With DFT (r2SCAN), we obtain for magnesium molybdate (P21/c, No. 14) a conventional cell volume (Z = 4) of 639.9 Å³. With DFT (r2SCAN), we obtain for thallium antimony telluride (R-3m, No. 166) a conventional cell volume (hexagonal axes, 12 atoms) of 410.6 Å³. Calculations on Ir2Ta (Fd-3m, No. 227) with revTPSS yield a conventional cell volume of 376.7 Å³ and a number of atoms in the cell of 24. With MACE-MPA-0 (machine-learned potential), we obtain for SnO2 (Pbca) a conventional cell volume (Z = 8) of 313.9 Å³. With CHGNet 0.3.0 (machine-learned potential), we obtain for corundum-type In2O3 (R-3c) a conventional cell volume (hexagonal axes, Z = 6) of 397.7 Å³. Calculations on zinc blende aluminum arsenide with DFT-PBE (remark: doubtful) yield a conventional cell volume of 188.7 Å³, a number of formula units Z of 4 and a volume per atom of 23.59 Å³. Calculations on Ga3Br5 (P-1, No. 2) with r²SCAN+rVV10 yield a conventional cell volume (16 atoms) of 504.0 Å³ and a volume per atom of 31.50 Å³. Calculations on Ni3PdCo2Fe2 (Pmm2, No. 25) with DFT-PBEsol yield a conventional cell volume (Z = 1) of 89.47 Å³. Calculations on ScGaO3 (R3m, No. 160) with DFT-PBE yield a conventional cell volume (hexagonal axes, 15 atoms) of 179.7 Å³. Calculations on zinc gallate (Imma, No. 74) with PET-OMat-S (machine-learned potential) yield a conventional cell volume (28 atoms) of 300.8 Å³. Calculations on Mg6SSe5 (Cm, No. 8) with DFT (r2SCAN) yield a conventional cell volume of 613.1 Å³, a number of atoms in the cell of 24 and a volume per atom of 25.55 Å³. With DFT (r2SCAN), we obtain for Zn5Ag4Pd (P4/mmm, No. 123) a conventional cell volume of 151.9 Å³ and a number of formula units Z of 1. With r²SCAN+D4, we obtain for ScGdS3 (Pnma, No. 62) a conventional cell volume (20 atoms) of 426.6 Å³. With DFT (r2SCAN), we obtain for FeRh4 (R-3m, No. 166) (remark: doubtful) a conventional cell volume (hexagonal axes, 15 atoms) of 202.6 Å³ and a volume per atom of 13.50 Å³. With PET-OMat-S (machine-learned potential), we obtain for tungsten ditelluride (Pa-3, No. 205) a conventional cell volume of 303.7 Å³ and a number of atoms in the cell of 12. With DFT-PBE, we obtain for Zn2CdMgTe4 (P-4m2, No. 115) a conventional cell volume of 258.9 Å³ and a number of formula units Z of 1. With PET-OMat-S (machine-learned potential), we obtain for InGaAsP (Pmc21) a conventional cell volume of 200.0 Å³ and a number of formula units Z of 2. Calculations on Ru5MoTaW (Cm, No. 8) with hybrid DFT (HSE06) yield a conventional cell volume (Z = 2) of 231.1 Å³. With r²SCAN+rVV10, we obtain for tetragonal cesium silver bismuth bromide a conventional cell volume (Z = 2) of 706.6 Å³. Calculations on ZnY4Te3 (R-3m, No. 166) with r²SCAN+rVV10 yield a conventional cell volume (hexagonal axes) of 671.8 Å³ and a number of atoms in the cell of 24. With SevenNet-0 (machine-learned potential), we obtain for U2SbN2 (P-3m1, No. 164) a conventional cell volume of 95.05 Å³ and a number of formula units Z of 1. With HSE06+D3(BJ), we obtain for Ga2In2Se2STe (Cm, No. 8) a conventional cell volume of 422.2 Å³, a number of formula units Z of 2 and a volume per atom of 26.39 Å³. Calculations on AlCuNi2 (Fmmm, No. 69) with r²SCAN-L yield a conventional cell volume (Z = 4) of 182.7 Å³. Calculations on antifluorite sodium sulphide (Fm-3m, No. 225) with r²SCANh yield a conventional cell volume of 275.9 Å³ and a number of formula units Z of 4. Calculations on double perovskite NbLa2LiO6 with DFT (r2SCAN) yield a conventional cell volume of 258.0 Å³ and a number of formula units Z of 2. With r²SCAN+rVV10, we obtain for MgGe2Bi2 (R-3m, No. 166) a conventional cell volume (hexagonal axes) of 394.8 Å³ and a number of formula units Z of 3. With DFT (r2SCAN), we obtain for LaRu3C (Pm-3m) a conventional cell volume (5 atoms) of 74.70 Å³. Calculations on AlCu2Ag (Pm, No. 6) with DFT (r2SCAN) yield a conventional cell volume (8 atoms) of 110.6 Å³. With DFT (LDA), we obtain for Sb2InGaSe4Te2 (Cm, No. 8) a conventional cell volume of 516.4 Å³ and a number of atoms in the cell of 20. Calculations on BiAg3Rb2CsSb (R3m, No. 160) with SCAN+rVV10 yield a conventional cell volume (hexagonal axes, 24 atoms) of 820.7 Å³. Calculations on GaPrCsPS2 (C2/m, No. 12) with r²SCAN+rVV10 yield a conventional cell volume of 714.2 Å³ and a number of atoms in the cell of 24. Calculations on K8Te3Se (Pm-3m, No. 221) with DFT-PBE yield a conventional cell volume of 534.7 Å³ and a number of formula units Z of 1.